Task: estimate the r²SCAN+U result for MgCo₂V₂O₈ (C2/m).
Answer: isochoric heat capacity (50 K) 23 J/(mol K), isochoric heat capacity (100 K) 88 J/(mol K), isochoric heat capacity (200 K) 187 J/(mol K), isochoric heat capacity (298 K) 239 J/(mol K), isochoric heat capacity (600 K) 296 J/(mol K) and isochoric heat capacity (1000 K) 313 J/(mol K)

Task: estimate the r²SCAN result for Cr₂IrC (P6₃/mmc).
Answer: energy above hull 63 meV/atom, cohesive energy 5.49 eV/atom, states at Fermi level 0.66 per eV per atom, unenhanced Sommerfeld coefficient 6.20 mJ/(mol K²), density 11.58 g/cm³ and formation energy with spin-orbit coupling -0.067 eV/atom

Q: What does r²SCAN give for RbScS₂ (R-3m)?
A: The vibrational entropy (50 K) is 12.8 J/(mol K), the vibrational entropy (100 K) is 41.6 J/(mol K), the vibrational entropy (200 K) is 92.0 J/(mol K), the vibrational entropy (298 K) is 127.6 J/(mol K), the vibrational entropy (600 K) is 194.8 J/(mol K) and the vibrational entropy (1000 K) is 245.2 J/(mol K).

Task: estimate the r²SCAN+rVV10 result for Cs₂RbIrCl₆ (Fm-3m).
Answer: isochoric heat capacity (50 K) 121 J/(mol K), isochoric heat capacity (100 K) 179 J/(mol K), isochoric heat capacity (200 K) 223 J/(mol K), isochoric heat capacity (298 K) 236 J/(mol K), isochoric heat capacity (600 K) 246 J/(mol K) and isochoric heat capacity (1000 K) 248 J/(mol K)

Q: What does r²SCAN, harmonic give for Sr₂CaSbO₆ (P2₁/c)?
A: The vibrational entropy at 298 K by r2SCAN is 244 J/(mol K), the highest phonon at Γ without the LO shift by r2SCAN is 690 cm⁻¹, the most imaginary phonon (negative, or 0 if there is none) by r2SCAN is 0 cm⁻¹, the lowest optical phonon at Γ (negative if imaginary) by r2SCAN is 82 cm⁻¹, the mean phonon frequency by r2SCAN is 286 cm⁻¹ and the zero-point energy by r2SCAN is 53.3 meV per atom.

Task: estimate the r²SCAN result for NiPdGe (P4/nmm).
Answer: isochoric heat capacity (50 K) 20.1 J/(mol K), isochoric heat capacity (100 K) 46.2 J/(mol K), isochoric heat capacity (200 K) 64.8 J/(mol K), isochoric heat capacity (298 K) 69.9 J/(mol K), isochoric heat capacity (600 K) 73.5 J/(mol K) and isochoric heat capacity (1000 K) 74.4 J/(mol K)

Q: What does r²SCAN+rVV10, harmonic, at constant volume give for Na2PtSe2 (Cmc21)?
A: The harmonic heat capacity at 298 K by r2SCAN is 119.0 J/(mol K).

Q: What does r²SCAN+rVV10 give for CrMoSe₄ (P-6m2)?
A: The energy above hull is 75 meV/atom, the cohesive energy is 4.08 eV/atom, the states at Fermi level is 0.10 per eV per atom, the unenhanced Sommerfeld coefficient is 1.38 mJ/(mol K²) and the density is 6.28 g/cm³.

Q: What does r²SCAN+rVV10 give for amorphous C₄₁Si₅₉ (ρ = 2.474 g/cm³) (remark: a learned potential made the glass)?
A: The vibrational entropy at 300 K is 1.55 k_B per atom and the zero-point energy is 89.2 meV/atom.

Q: What does r²SCAN give for Y₅Rh₄Si₁₀ (P4/mbm)?
A: The energy above hull is 50 meV/atom, the cohesive energy is 5.60 eV/atom, the states at Fermi level is 0.38 per eV per atom, the unenhanced Sommerfeld coefficient is 16.9 mJ/(mol K²) and the density is 5.60 g/cm³.

Q: What does r²SCAN give for MnFe₂Co₃ (P4/mmm)?
A: The isochoric heat capacity (50 K) is 13.2 J/(mol K), the isochoric heat capacity (100 K) is 64.2 J/(mol K), the isochoric heat capacity (200 K) is 117.6 J/(mol K), the isochoric heat capacity (298 K) is 133.8 J/(mol K), the isochoric heat capacity (600 K) is 145.8 J/(mol K) and the isochoric heat capacity (1000 K) is 148.2 J/(mol K).

Q: What does r²SCAN give for Cu₃Ag₄ (I4/mmm)?
A: The energy above hull is 82 meV/atom, the cohesive energy is 3.23 eV/atom, the states at Fermi level is 0.27 per eV per atom, the unenhanced Sommerfeld coefficient is 4.48 mJ/(mol K²) and the density is 9.97 g/cm³.

Q: What does r²SCAN+rVV10 give for amorphous Ge₃₉Se₂₇S₂₂P₁₂ (remark: a learned potential made the glass)?
A: The vibrational entropy at 300 K is 4.20 k_B per atom and the zero-point energy is 34.5 meV/atom.

Q: What does PBEsol+DMFT give for the (10-10) surface of PtNi5 (P-3m1) (4.4 Å film)?
A: The electronic heat capacity coefficient γ is 201.24 mJ/(mol K²).

Q: What does PBEsol+DMFT give for Os2Rh5Cu (I4/mmm)?
A: The electronic heat capacity coefficient γ is 25.408 mJ/(mol K²).

Q: What does PBEsol+DMFT give for MoMnAs (P4₂/mmc)?
A: The electronic heat capacity coefficient γ is 5.286 mJ/(mol K²).